DFT results

r²SCAN predicts that ZnPd3Sr2Sb4 (P-4m2) has a formation energy of -0.76 eV per atom.
rVV10 predicts that Sn2S2SeTe (P3m1) has a volume of 26.7 Å³ per atom.
SOGGA predicts that SnScZn2 (P4/mmm) has a bulk modulus of 88 GPa.
r²SCAN+rVV10 predicts that Se (P212121) has an energy above hull of 66 meV/atom, a cohesive energy of 2.64 eV/atom and a density of 4.13 g/cm³. In the lab, Se (P3121) shows a cohesive energy of 233 kJ/mol (enthalpy of atomization at 298 K). In the lab, Se (α, blue, hexagonal, P3121) shows a density of 4.79 g/cm³ (293 K).
r²SCAN gives amorphous Zr43Mg40Ta17 (remark: a learned potential made the glass) a density of 6.030 g/cm³, a mean coordination of 12.211, a mean bond length of 3.137 Å and a formation energy of 0.186 eV/atom.
HSE06+D3 gives 1T-GeS2 (P-3m1) a formation energy of -0.31 eV per atom. When GeS2 (phase not stated) is measured, the formation enthalpy is -125.4 kJ/mol (298 K).
r²SCAN gives Al5Cu3Ru (I-4m2) a lattice constant a of 3.969 Å, a lattice constant c of 17.63 Å, a density of 5.102 g/cm³, a mean distance to the nearest neighbour of 2.426 Å, a shortest distance from Al to its first shell of neighbours of 2.402 Å and a longest distance from Al to its first shell of neighbours of 3.023 Å.
r²SCAN+U gives CeBaO2I (Cmcm) an electron mass (along c) of 0.68 m_e, an electron mass (along a) of 0.69 m_e and an electron mass (along b) of 6.3 m_e.
r²SCAN+rVV10 predicts that Gd(NO3)3·6H2O (P-1) has a hole mass (at 3° from [1−10]) of 15 m_e.
r²SCAN gives AgAuCa2 (P4/mmm) an elastic Debye temperature of 198.4 K.
r²SCAN gives a native Ga interstitial adjacent to O-site S (Ga_i–S_O) in monoclinic Ga2O3 (remark: S_O–Ga_i(+5) may not be converged) a metastable transition level above valence band (+5/+4) of 0.44 eV.
r²SCAN+rVV10 predicts that BiAlSeCl4 (I-4) (at 300 K) has a lattice thermal conductivity within one 100 nm grain (a) of 0.29 W/(m K), a lattice thermal conductivity within one 100 nm grain (b) of 0.29 W/(m K) and a lattice thermal conductivity within one 100 nm grain (c) of 0.25 W/(m K).
r²SCAN predicts that Ag2InAl (Pmm2) has a field gradient Vzz (In) of -7.72 ×10²¹ V/m², a field gradient's asymmetry (In) of 0.82, a quadrupole coupling size (In) of 144 MHz, a highest NQR line (In) of 22.7 MHz, a field gradient Vzz (Al) of -1.52 ×10²¹ V/m² and a field gradient's asymmetry (Al) of 0.65.
r²SCAN predicts that LaCu4Si3 (P4/mmm) has a plasma frequency of 5.54 eV, a rms Fermi velocity of 7.39 ×10⁵ m/s, a resistivity times mean free path of 12.3 ×10⁻¹⁶ Ω m², a lowest plasma frequency of 4.94 eV, a highest plasma frequency of 5.82 eV and a resistivity times mean free path along best axis of 11.5 ×10⁻¹⁶ Ω m².
r²SCAN gives Ir2MnNa2S6 (C2/m) an energy above hull of 33 meV/atom, a cohesive energy of 4.24 eV/atom, a density of 5.31 g/cm³ and a formation energy with spin-orbit coupling of -0.845 eV/atom.
r²SCAN predicts that BiSc2As (P63/mmc) has a nearest neighbours (Sc–As) of 2.76 Å and a nearest neighbours (Sc–Bi) of 2.99 Å.
r²SCAN predicts that HfPdGa2 (P4/mmm) has a nearest neighbours (Hf–Ga) of 2.85 Å and a nearest neighbours (Pd–Ga) of 2.85 Å.
r²SCAN+rVV10 gives chalcopyrite In0.5Al0.5As an energy above hull of 0.0 meV/atom, a cohesive energy of 3.61 eV/atom and a density of 4.81 g/cm³.
r²SCAN predicts that Mn2Ca3O6 (I4/mmm) has a Neel temperature of 191 K, a mean field temperature of 422 K, a Curie Weiss temperature of -450 K, a magnon bandwidth of 59 meV and a fastest magnon speed of 18 km/s.
r²SCAN and r²SCAN+rVV10 gives GeSe2 (Ibam) an electronic permittivity of 5.78, an ionic permittivity of 1.64, a refractive index of 2.40, a birefringence of 0.598, a reflectance below the gap of 0.170 and an electronic polarisability of 12.8 Å³ per formula unit. In experiments on GeSe2 (phase not stated), the refractive index is 3.32 (at 589 nm, greatest principal value).
r²SCAN predicts that Au2Mg7 (P-3m1) has a mean Bader charge (Au) of -3.50 e.
r²SCAN gives InCu2BSe4 (I-4) an elastic constant (C16) of -1.9 GPa.
r²SCAN predicts that Li2Cu2TeO6 (C2/m) (at 300 K) has a median free path (heat carriers) of 34 nm, a median speed (heat carriers) of 3.3 km/s and a median lifetime (heat carriers) of 9.5 ps.
r²SCAN predicts that amorphous Zr71Hf21P8 (remark: a learned potential made the glass) has a density of 7.848 g/cm³, a mean coordination of 12.033, a mean bond length of 3.152 Å and a formation energy of -0.139 eV/atom.
r²SCAN predicts that K2Pu3O14Se2 (P-1) has a hole mass (at 6° from [111]) of 3.2 m_e and a hole mass (at 10° from [1−1−1]) of 11 m_e.
r²SCAN+rVV10 with HSE06 band edges gives Mg on Sc's site in Cs2LiScCl6 (R-3m) (site 3a at 0 0 0) (remark: further charges may be stable) a transition level above valence band (0/-1) of 1.62 eV and a transition level below conduction band (0/-1) of 3.79 eV.
r²SCAN+rVV10 predicts that Ta5Se2 (I4/mmm) has a bulk modulus of 89 GPa.
r²SCAN gives Ir2Ag3LiO6 (C2/m) a states at the Fermi level per eV per atom of its element (Ag 4d) of 0.016, a states at the Fermi level per eV per atom of its element (Ir 5d) of 0.86 and a states at the Fermi level per eV per atom of its element (O 2p) of 0.15.
r²SCAN gives PdBa2F6 (Cmce) a hole mass (along c) of 11 m_e and a hole mass (along b) of 11 m_e.
r²SCAN gives the (100) facet of V2C (Pnma) (outermost layer V, subsurface C) a work function of 3.33 eV.
r²SCAN+U predicts that Ag2CrO2(PO4) (C2/m) has a magnetisation of 0.096 T.
HSE06+D3 predicts that Cd7PbCl12F6 (P312) has a volume of 21.4 Å³ per atom.